## Bi2Ge3Te6 (R-3m), electrons
r²SCAN + spin-orbit coupling results
remark: The undoped crystal's own electrons and holes change the coefficient by 10 μV/K or more up to 10¹⁹ per cm³ at 300 K, up to 10¹⁹ at 600 K and up to 10²⁰ at 900 K, and the second set's often at heavier doping and lower temperature too. Those values, of which some even have their sign reversed, hang on the gap, and on giving electrons and holes the same relaxation time. r2SCAN usually makes a gap too narrow. HSE06 gives these bands a gap of 0.19 eV
thermopower S with 1e+20 carriers/cm³ at 900 K: -84 μV/K
thermopower S with 1e+21 carriers/cm³ at 900 K: -125 μV/K

## monoclinic K₆Si₂O₇ (P2₁/c), hole carriers
HSE06 + spin-orbit coupling results
remark: The holes are so heavy that they may hop rather than move in bands, which the calculation assumes
thermopower S with 1e+18 carriers/cm³ at 900 K: 822 μV/K
thermopower S with 1e+19 carriers/cm³ at 900 K: 624 μV/K
thermopower S with 1e+20 carriers/cm³ at 900 K: 425 μV/K
thermopower S with 1e+21 carriers/cm³ at 900 K: 224 μV/K

## hexagonal TmMgGa (P-62m), hole carriers
r²SCAN + spin-orbit coupling results
remark: The undoped crystal's own electrons and holes change the coefficient by 10 μV/K or more up to 10²⁰ per cm³ at 300 K, up to 10²¹ at 600 K and up to 10²¹ at 900 K, and the second set's often at heavier doping and lower temperature too. Those values, of which some even have their sign reversed, hang on the overlap, and on giving electrons and holes the same relaxation time. r2SCAN can close a real gap. In the DFT code and without spin-orbit coupling, HSE06 gives these bands no gap
thermopower S with 1e+18 carriers/cm³ at 900 K: -38 μV/K
thermopower S with 1e+19 carriers/cm³ at 900 K: -38 μV/K
thermopower S with 1e+20 carriers/cm³ at 900 K: -34 μV/K
thermopower S with 1e+21 carriers/cm³ at 900 K: 27 μV/K

## orthorhombic HgZn₂S₃ (Fdd2), hole carriers
r²SCAN + spin-orbit coupling results
thermopower S with 1e+18 carriers/cm³ at 900 K: 727 μV/K
thermopower S with 1e+19 carriers/cm³ at 900 K: 529 μV/K
thermopower S with 1e+20 carriers/cm³ at 900 K: 332 μV/K
thermopower S with 1e+21 carriers/cm³ at 900 K: 148 μV/K

## jervisite (NaScSi₂O₆), hole carriers
HSE06 + spin-orbit coupling results
thermopower S with 1e+18 carriers/cm³ at 900 K: 801 μV/K
thermopower S with 1e+19 carriers/cm³ at 900 K: 603 μV/K
thermopower S with 1e+20 carriers/cm³ at 900 K: 406 μV/K
thermopower S with 1e+21 carriers/cm³ at 900 K: 220 μV/K

## trigonal YHfSbO₆ (P-31c), hole carriers
HSE06 + spin-orbit coupling results
remark: The holes are so heavy that they may hop rather than move in bands, which the calculation assumes
thermopower S with 1e+18 carriers/cm³ at 900 K: 884 μV/K
thermopower S with 1e+19 carriers/cm³ at 900 K: 686 μV/K
thermopower S with 1e+20 carriers/cm³ at 900 K: 488 μV/K
thermopower S with 1e+21 carriers/cm³ at 900 K: 288 μV/K

## InF (P4/nmm), electrons
HSE06 + spin-orbit coupling results
thermopower S with 1e+18 carriers/cm³ at 900 K: -23 μV/K
thermopower S with 1e+19 carriers/cm³ at 900 K: -23 μV/K
thermopower S with 1e+20 carriers/cm³ at 900 K: -24 μV/K
thermopower S with 1e+21 carriers/cm³ at 900 K: -28 μV/K

## tetragonal LiCa₂C₃H (P4/mbm), hole carriers
HSE06 + spin-orbit coupling results
thermopower S with 1e+18 carriers/cm³ at 900 K: 544 μV/K
thermopower S with 1e+19 carriers/cm³ at 900 K: 348 μV/K
thermopower S with 1e+20 carriers/cm³ at 900 K: 172 μV/K
thermopower S with 1e+21 carriers/cm³ at 900 K: 94 μV/K